First-principles data

Formula & Symmetry & System & measured & Functional & Remark & Result \\
\hline
CsNi2O4Rb3 & Amm2 & - & - & r²SCAN & - & ΔH_f -1.30 eV/atom \\
LiMgHgBi & F-43m & - & - & HSE06 & - & calculated band gap 0.14 eV \\
Mn3Ga(001) [I4/mmm]/VIr3(100) [Pm-3m] interface & - & - & - & r²SCAN+rVV10 & - & work of separation per unit area 6.24 J m⁻²; shortest distance across the interface 2.65 Å; work function difference (Mn3Ga minus VIr3) -0.997 eV \\
N4Nb2TiZr & Pmm2 & - & - & MACE-MPA-0 (machine-learned potential) & - & min. optical phonon freq. at Γ (imag. as negative) 146.1 cm^-1 \\
BiInS2 & R-3m & - & - & r²SCAN+rVV10 & has imaginary modes; without LO-TO splitting & maximum zone-center phonon frequency (no LO-TO splitting) 339 cm^-1 \\
Ag3CrS4 & Pmn2_1 & - & - & HSE06 & - & calculated band gap 0.00 eV \\
Zr2Zn3Ga3 & Pmmm & neutral Ga vacancy (next to 2 Ga, 6 Zn and 4 Zr), 32-atom cell, from the pure elements & - & r²SCAN & - & formation enthalpy 2.06 eV \\
Mg3MnTe4 & P-3m1 & - & - & r²SCAN & - & compression modulus 51 GPa \\
33R-silicon carbide & - & - & SiC (3C, F-43m): pressure slope of the gap = -4 meV/GPa (indirect gap, initial slope at zero pressure, corrected for TO(X) phonon shift, optical absorption); SiC (phase not stated): bulk modulus = 224 GPa & r²SCAN & - & linear pressure coefficient of E_g 0.3 meV/GPa; calculated volume deformation potential of the band gap a_V -0.07 eV; calculated V(∂E_g^dir/∂V) -0.39 eV; K 228 GPa \\
Cl6NbTl2 & I4/mmm & - & - & r²SCAN+rVV10 & - & electron effective mass 2.10 m0 \\
Al2AsSb & I-42d & - & - & r²SCAN and r²SCAN+rVV10 & signs depend on the cell's orientation & clamped-ion electro-optic coefficient r41 1.83 pm/V; clamped-ion electro-optic coefficient r63 1.83 pm/V \\
HfMnN2 & I4_1/amd & - & - & r²SCAN & - & bulk/shear modulus ratio 1.47; longitudinal sound velocity 6.21 km/s; shear-wave speed c_s 3.71 km/s; average sound velocity 4.11 km/s; T_D 545 K; minimum lattice thermal conductivity 1.5 W m-1 K-1 \\
FeNpO4 & P2_1/c & - & - & r²SCAN+U & - & principal component of the electric field gradient at the iron site 17.7 ×10²¹ V/m²; asymmetry parameter η of the Fe EFG tensor 0.63 \\
CrMnRuSb & F-43m & - & - & r²SCAN & - & partial DOS of Cr 3d states at E_F per eV and Cr atom 1.15; partial DOS of Mn 3d states at E_F per eV and Mn atom 0.24; partial DOS of Ru 4d states at E_F per eV and Ru atom 0.89; partial DOS of Sb 5s states at E_F per eV and Sb atom 0.025; partial DOS of Sb 5p states at E_F per eV and Sb atom 0.20 \\
NH4N2SO2F5 & P21/m & - & - & r²SCAN+rVV10 shifted to the HSE06 gap & - & refractive index n along [010] at λ = 589 nm 1.44; RI at 589 nm (vibration direction 23° from a) 1.62; principal index of refraction at λ = 589 nm with vibration direction 34° from c 1.67 \\
CuRb3S2 & R-3c & - & - & r²SCAN+rVV10 & - & compression modulus 21 GPa \\